Simulation summary

Within r2SCAN+rVV10, SiH<sub>2</sub>SeS [P1, no. 1] is found to have a valence band DOS mass of 2.2 m_e, a 300 K effective density of valence-band states N<sub>V</sub> of 8.4e+19 cm^-3 and an energy separation between the two highest valence bands of 2.54 eV.

Within r2SCAN+rVV10, OsAg<sub>2</sub>BaBr<sub>8</sub> [P-1, no. 2] is found to have a valence band DOS mass of 4.6 m_e, a 300 K effective density of valence-band states N<sub>V</sub> of 2.5e+20 cm^-3 and an energy separation to the next valence band of the same spin of 0.23 eV.

Within r2SCAN+rVV10, lead caproate [P-1, no. 2] is found to have a valence band DOS mass of 5.6 m_e, a 300 K effective density of valence-band states N<sub>V</sub> of 3.3e+20 cm^-3 and an energy separation between the two highest valence bands of 0.05 eV.

InRhF6 [C2/m] was studied in r2SCAN+rVV10, where its valence band DOS mass equals 14 m_e, its 300 K effective density of valence-band states N<sub>V</sub> equals 1.3e+21 cm^-3 and its energy separation between the two highest valence bands equals 0.03 eV.